| compound | symmetry | functional | remark | result |
|---|---|---|---|---|
| La2Ni5Cu5 | Pmmm | GGA-PBE | - | cell volume (Z = 1) 180.2 Å³ |
| BrTe2Tl2 | Amm2 | r²SCAN+rVV10 | - | cell volume V (10 atoms) 356.7 Å³ |
| LiInSb4 | F222 | r²SCAN+rVV10 | - | unit cell volume 743.0 Å³; number of atoms in the cell 24; volume per atom 30.96 Å³ |
| Cs2H5In | P4/mmm | PET-OMAD-S (machine-learned potential) | - | unit cell volume 168.6 Å³; number of atoms in the cell 8 |
| zinc chloride | R-3m | PBE+D3(BJ) | - | conventional cell volume (hexagonal axes, Z = 3) 191.3 Å³; volume per atom 21.25 Å³ |
| AsB2In3Sb4 | R3m | HSE | - | cell volume V (hexagonal axes, 30 atoms) 796.3 Å³ |
| LiORb | P4/nmm | TPSS | doubtful: it relaxed to a cell whose proportions differ from the given one's by over 8% | cell volume (Z = 2) 120.9 Å³; volume per atom 20.16 Å³ |
| YZr3 | P4/mmm | r²SCAN | - | unit cell volume (4 atoms) 102.1 Å³ |
| Hf2PTe2 | C2/m | BEEF-vdW | - | conventional cell volume 256.5 Å³; number of formula units Z 2 |
| alpha-PbF2 | Pnma | r²SCAN | - | cell volume (Z = 4) 190.5 Å³ |
| Ti4AuAsO2 | P-6m2 | MACE-MPA-0 (machine-learned potential) | doubtful: it relaxed to a cell whose proportions differ from the given one's by over 8% | unit-cell volume 105.0 Å³; number of formula units Z 1 |
| Bi2PdSb2Sr4 | C2/m | r²SCAN+rVV10 | - | unit cell volume (Z = 2) 589.9 Å³ |
| Li2AuTaSe2S2 | Fmm2 | PET-MAD-S 1.6 (machine-learned potential) | - | conventional cell volume 751.0 Å³; number of atoms in the cell 32; volume per atom 23.47 Å³ |
| AlGaLaMn2Si | P4mm | GGA-PBEsol | - | conventional cell volume 103.4 Å³; number of atoms in the cell 6 |
| Ge8La3Pd3 | C2/m | r²SCAN | - | unit cell volume (Z = 2) 588.3 Å³ |
| BBeLiN2 | I-4m2 | r²SCAN | - | unit cell volume 85.90 Å³; number of atoms in the cell 10; volume per atom 8.590 Å³ |
| manganese carbodiimide | R-3m | HSE | - | unit cell volume (hexagonal axes) 139.9 Å³; number of formula units Z 3 |
| Br6LiRb2Y elpasolite | Fm-3m | r²SCAN | - | unit-cell volume (40 atoms) 1320 Å³; volume per atom 32.99 Å³ |
| ordered Nb3Al0.5Ga0.5 | P-4m2 | r²SCAN | - | cell volume 276.3 Å³; number of atoms in the cell 16 |
| CaAg | Cmcm | r²SCAN | - | conventional cell volume (Z = 4) 214.4 Å³; volume per atom 26.80 Å³ |
| Ca3O5Sn | I4/mcm | rigid-ion Morse (force field) | - | unit-cell volume (Z = 4) 505.1 Å³ |
| ordered ZrCuGe0.5Si0.5Sb | P-4m2 | GGA-PBEsol | - | cell volume V (8 atoms) 143.4 Å³ |
| Ca4Bi2O | I4/mmm | r²SCAN+rVV10 | - | unit cell volume 365.3 Å³; number of formula units Z 2; volume per atom 26.09 Å³ |
| AgBTi | Cmcm | r²SCAN+SOC | - | unit cell volume (12 atoms) 151.1 Å³ |
| Pr2S5Sn | Pbam | r²SCAN | - | cell volume (16 atoms) 358.7 Å³ |
| trigonal tellurium | P3121 | GGA-PBE | - | unit-cell volume 104.4 Å³; number of atoms in the cell 3 |
| Mn2SiSe4 | Cmmm | GGA-PBEsol | - | cell volume (Z = 2) 277.5 Å³ |
| manganese(II) oxide | P1 | r²SCAN+U | - | unit cell volume 272.9 Å³; number of atoms in the cell 18; volume per atom 15.16 Å³ |
| ScSiV | P4/nmm | MACE-MPA-0 (machine-learned potential) | - | volume of the unit cell (6 atoms) 100.7 Å³ |
| Ti3MoCu4 | R-3m | MACE-MPA-0 (machine-learned potential) | - | conventional cell volume (hexagonal axes, 24 atoms) 342.1 Å³; volume per atom 14.26 Å³ |
| terbium manganite | Pnma | vdW-DF3-opt2 | - | cell volume 224.8 Å³; number of atoms in the cell 20 |
| Sc3InGaN5 | Cm | PET-OMAD-S (machine-learned potential) | - | unit cell volume 222.3 Å³; number of formula units Z 2; volume per atom 11.12 Å³ |